Computed values

Compound	Symmetry	Method	Remark	Total spin moment per formula unit [μB]
Co₂Au₅Si	Pbam, No. 55	DFT (LDA)	another spin order may be lower	1.63
Sc₂Cr₄In₃C₃	C2/c, No. 15	DFT-r2SCAN	-	0.00
Ir₂BeSi	Fm3̄m, No. 225	DFT (LDA)	-	0.00
SrNiGe₃	I4mm, No. 107	DFT-r2SCAN	-	0.00
Co₅Al₆	Immm, No. 71	DFT-r2SCAN	the magnetic order is undecided	0.00
Y₄Bi₃Sb	Pm3̄m, No. 221	r2SCAN+rVV10	-	0.00
EuTiO₃	Pm3̄m, No. 221	optB88-vdW	in its own antiferromagnetic order	0.00
LiAlF4	C2221	DFT-r2SCAN	-	0.00
AgMn₃O₆	P2/m, No. 10	r2SCAN+U	-	1.0
Co₂ZnAl₃	P4/mmm, No. 123	r2SCAN+rVV10	other calculations of this phase find no net moment	1.21
AuGaF8	P-1	r2SCAN+rVV10	-	0.00
Zr₄CO	Pnc2, No. 30	DFT-r2SCAN	-	0.00
ScFe₃B₂	P6/mmm, No. 191	DFT-r2SCAN	-	4.68
MnO(OH)	Cm	r2SCAN+U+rVV10	-	0.00
MnNiGe	Cmcm, No. 63	DFT-HSE06	another spin order may be lower	4.01
YNi₂B₂C	I4/mmm, No. 139	MS2	-	0.00